First-principles data

Calculations on Ti₄FeRh (P4/mmm) with r²SCAN yield a volume of the unit cell (Z = 1) of 88.01 Å³ and a volume per atom of 14.67 Å³.

With PBEsol, we obtain for PtNi4CuAl6 (Pm) a volume of the unit cell of 148.3 Å³ and a number of atoms in the cell of 12.

Calculations on KAmHfZrO₆ (Cm) with r²SCAN yield a volume of the unit cell of 281.6 Å³ and a number of atoms in the cell of 20.

With r²SCAN, we obtain for SrPd₃As₂ (C2/m) a volume of the unit cell (36 atoms) of 677.9 Å³.